Within MACE-MPA-0 (machine-learned potential), Y2TaNbN4O2 (Pm, No. 6) is found to have a cell volume V of 133.8 Å³, a number of formula units Z of 1 and a volume per atom of 13.38 Å³.
Mg2Sc3Ag (P4/mmm, No. 123) was studied in DFT-PBEsol, where its cell volume V (6 atoms) equals 128.3 Å³.
Hf2BC (Cmcm, No. 63) was studied in DFT-r2SCAN, where its cell volume V (Z = 4) equals 205.4 Å³ and its volume per atom equals 12.84 Å³.
KCr2H6 (I41/amd) was studied in DFT-r2SCAN, where its cell volume V (36 atoms) equals 377.6 Å³ and its volume per atom equals 10.49 Å³.
Within r2SCAN+D4, Li2Te (lithium telluride) (P63/mmc, No. 194) is found to have a cell volume V (Z = 2) of 137.2 Å³.
Fr3Na2AgSbP (R3m, No. 160) was studied in DFT-r2SCAN, where its cell volume V (hexagonal axes) equals 881.6 Å³ and its number of formula units Z equals 3.
Within DFT-r2SCAN, MgCdZnTe2Se (C2, No. 5) is found to have a cell volume V of 722.9 Å³ and a number of atoms in the cell of 24.
Within DFT-r2SCAN, La3Ag2Sn4 (C2/m, No. 12) is found to have a cell volume V (18 atoms) of 505.4 Å³.
Within r2SCAN+D4, C15 CaAl2 (Fd-3m, No. 227) is found to have a cell volume V (Z = 8) of 504.0 Å³.
CrMn2Ga (Fm-3m, No. 225) was studied in DFT-r2SCAN (remark: doubtful: the run may have ended in a false, metastable or unconverged electronic or spin state), where its cell volume V equals 246.1 Å³, its number of formula units Z equals 4 and its volume per atom equals 15.38 Å³.
Within SevenNet-0 (machine-learned potential), Cd3SSe2 (Cm) is found to have a cell volume V (Z = 4) of 688.4 Å³.
ZrTi4N6 (Cmcm, No. 63) was studied in DFT-r2SCAN, where its cell volume V equals 444.0 Å³ and its number of formula units Z equals 4.
Ag3TeSe (R-3m) was studied in r2SCAN+rVV10, where its cell volume V (hexagonal axes, Z = 6) equals 816.6 Å³.
Within DFT-r2SCAN, BaPt2Zn3 (P6/mmm, No. 191) is found to have a cell volume V of 117.4 Å³ and a number of formula units Z of 1.
Within PET-OMat-S (machine-learned potential), La2BiTiO6 (Fm-3m) is found to have a cell volume V of 598.0 Å³ and a number of formula units Z of 4.
La5Ru19As12 (P-62m, No. 189) was studied in DFT-r2SCAN, where its cell volume V equals 604.4 Å³ and its number of atoms in the cell equals 36.
Within DFT-r2SCAN, InSe (Pnnm) is found to have a cell volume V of 221.8 Å³, a number of formula units Z of 4 and a volume per atom of 27.72 Å³.
FeCo2NiPd (P1) was studied in PET-OMat-S (machine-learned potential), where its cell volume V (5 atoms) equals 60.10 Å³.
Y6IrHg5 (Immm, No. 71) was studied in DFT-r2SCAN, where its cell volume V equals 584.9 Å³ and its number of atoms in the cell equals 24.
Within MACE-MPA-0 (machine-learned potential), Sr2HfTiO6 (Amm2) is found to have a cell volume V (20 atoms) of 268.8 Å³.
Within r2SCAN+rVV10, Tl2Ag3InTe4 (P21/m, No. 11) is found to have a cell volume V (Z = 2) of 604.4 Å³.
rock-salt scandium nitride was studied in DFT-PBEsol, where its cell volume V equals 89.02 Å³, its number of atoms in the cell equals 8 and its volume per atom equals 11.13 Å³.
RbLaHgTe3 (Cmcm, No. 63) was studied in r2SCAN+rVV10, where its cell volume V (24 atoms) equals 887.5 Å³.
Within WC, Sr2ScNbO6 (I4/m, No. 87) is found to have a cell volume V of 259.8 Å³, a number of formula units Z of 2 and a volume per atom of 12.99 Å³.
MgInTeI (R3m) was studied in r2SCAN+rVV10, where its cell volume V (hexagonal axes, Z = 3) equals 439.4 Å³.
Ba5As2O2 (Fmmm, No. 69) was studied in r2SCAN+rVV10, where its cell volume V (Z = 8) equals 2300 Å³.
Within r2SCAN+SOC, NbWAl (Fmm2, No. 42) is found to have a cell volume V of 593.5 Å³ and a number of formula units Z of 12.
Within DFT (LDA), Ti4CN (I-4m2, No. 119) is found to have a cell volume V (12 atoms) of 148.5 Å³.
Within r2SCAN+rVV10, TaNb2Te6 (C2/m, No. 12) is found to have a cell volume V (18 atoms) of 489.4 Å³.
ScCN2F (Cmcm, No. 63) was studied in DFT (LDA), where its cell volume V (20 atoms) equals 194.7 Å³ and its volume per atom equals 9.736 Å³.
Within DFT-HSE06, KReO4 (I41/a) is found to have a cell volume V of 427.4 Å³, a number of atoms in the cell of 24 and a volume per atom of 17.81 Å³.
LiNdBi (Pnma) was studied in r2SCAN+rVV10, where its cell volume V equals 305.9 Å³, its number of formula units Z equals 4 and its volume per atom equals 25.49 Å³.